DFT results

formula  space group  system  theory  remark  B_0 [GPa]
La2 Nb2 O12 Sr1 W1  No. 15  -  DFT (r2SCAN)  -  99
Nb1 Pd1 Ti2  No. 123  -  DFT (r2SCAN)  -  153
Ca3SnN  Pm-3m  -  DFT (r2SCAN)  -  58
Cr1 S3 Sc1  No. 148  -  DFT (r2SCAN)  -  94
Au1 Pt2 Zn1  No. 123  -  DFT (r2SCAN)  -  201
Ca1 Ga3  No. 221  -  PET-OMat-S (machine-learned potential)  -  38
C2 Fe1 N2 Sr2  No. 72  -  DFT (r2SCAN)  -  104
Al2 In1 Zr2  No. 127  -  DFT (r2SCAN)  -  106
Zr2Co2Si  Cmmm  -  DFT (r2SCAN)  -  122
Pb1 Se4 Zn2  No. 121  same cell size and shape as Zn₂SnSe₄  DFT (PBEsol)  doubtful: differences from other cells or methods may come from unequal k-meshes, smearings or other settings  33
Au1 Cu2 La3  No. 164  -  DFT (r2SCAN)  -  61
O6 Te1 Zn3  No. 15  -  DFT (r2SCAN)  -  152
CrTi3Se6  R-3  -  DFT (r2SCAN)  -  54
B4 Ru3 Sc1  No. 63  -  DFT (r2SCAN)  -  274
Au5 Cu2 Pd5  No. 12  -  DFT (r2SCAN)  -  168
Ba1 Mn2 O7 Si2  No. 15  -  r²SCAN+U  -  67